DFT results

[hybrid DFT (HSE06)] monoclinic In2Ag2AuPd2 (space group C2/m, monoclinic): calculated energy band gap = 0.00 eV
[DFT (r2SCAN)] orthorhombic Ga6Ni6Mg (space group Immm, orthorhombic): DOS at EF = 0.47 per eV per atom